Computed values

formula; space group; observed; theory; isochoric heat capacity (50 K) [J/(mol K)]; isochoric heat capacity (100 K) [J/(mol K)]; isochoric heat capacity (200 K) [J/(mol K)]; isochoric heat capacity (298 K) [J/(mol K)]; isochoric heat capacity (600 K) [J/(mol K)]; isochoric heat capacity (1000 K) [J/(mol K)]
Ti₆CO₂; P-31m; -; r2SCAN meta-GGA; 18.0; 74.7; 148.5; 181.8; 212.4; 219.6
6H-CdI2; P3m1; CdI2 (phase not stated): heat capacity 79.83 J/(mol K) (298.65 K); r²SCAN+rVV10; 48.6; 66.3; 72.6; 73.8; 74.7; 74.7